AlScIn₂N₄ [No. 8] / r2SCAN / unit cell volume 222.8 Å³ / number of formula units Z 2
Co₆B [No. 125] / r2SCAN / cell volume V 693.7 Å³ / number of atoms in the cell 70 / volume per atom 9.910 Å³
PdRh₂Ir₄Cr [No. 115] / r2SCAN / cell volume V (8 atoms) 112.1 Å³ / volume per atom 14.01 Å³
Ge₃Bi₂Te₆ [No. 166] / r2SCAN+rVV10 / unit cell volume (hexagonal axes, Z = 3) 1000 Å³
Zn₅Pb₂STe₆ [No. 160] / SevenNet-0+D3(BJ) (machine-learned potential) / cell volume (hexagonal axes) 1294 Å³ / number of atoms in the cell 42
Cd₂Na₃SbO₆ [No. 70] / r2SCAN / unit cell volume 1197 Å³ / number of formula units Z 8 / volume per atom 12.47 Å³
HfNbN2 [P4/mmm] / PBE / volume of the conventional unit cell 45.03 Å³ / number of atoms in the cell 4
Zr3Si3N8 [R3] / MACE-MPA-0 (machine-learned potential) / unit-cell volume (hexagonal axes) 500.6 Å³ / number of formula units Z 3 / volume per atom 11.92 Å³
CdSb₂PbO₆ [No. 146] / HSE06 / unit cell volume (hexagonal axes, Z = 3) 507.6 Å³ / volume per atom 16.92 Å³
CaMg2 [P63/mmc] / PBEsol / unit cell volume (Z = 4) 331.3 Å³
Pd₃TiSr₂As₄ [No. 115] / r2SCAN / cell volume 202.5 Å³ / number of formula units Z 1
Co₁₀FeMn₄Ge₅ [No. 166] / r2SCAN / unit-cell volume (hexagonal axes) 690.0 Å³ / number of atoms in the cell 60 / volume per atom 11.50 Å³
SnZnCl₆ [No. 148] / PET-MAD-S 1.6 (machine-learned potential) / unit-cell volume (hexagonal axes, Z = 3) 549.1 Å³
AlLuLa₂O₆ [No. 87] / MACE-MPA-0+D3(BJ) (machine-learned potential) / conventional cell volume 250.0 Å³ / number of atoms in the cell 20
nickel selenate [No. 15] / r2SCAN+U / unit-cell volume 333.1 Å³ / number of atoms in the cell 24
CoRu2Ni [P-6m2] / PBE / unit cell volume (4 atoms) 49.66 Å³
NbTaP₂ [No. 44] / LDA / unit cell volume 122.6 Å³ / number of formula units Z 2 / volume per atom 15.32 Å³
In₂Ba₃Ge₄ [No. 12] / PET-OMAD-S (machine-learned potential) / cell volume V 509.6 Å³ / number of atoms in the cell 18
ordered Sn₀.₂Ge₀.₈Te [No. 8] / PBEsol / conventional cell volume 542.6 Å³ / number of atoms in the cell 20
Ir₃Fe [No. 63] / PBEsol / volume of the unit cell (16 atoms) 214.1 Å³
Zr₃HfSe₇S [No. 5] / PET-OMAD-S (machine-learned potential) / unit-cell volume 592.8 Å³ / number of formula units Z 2
CrCaO₂Br [No. 12] / r2SCAN+U / cell volume (20 atoms) 337.0 Å³
rock-salt LaTe [Fm-3m] / PBEsol / cell volume V (Z = 4) 261.1 Å³
LiSbSn₂O₆ [No. 146] / LDA+U / unit cell volume (hexagonal axes) 366.5 Å³ / number of atoms in the cell 30 / volume per atom 12.22 Å³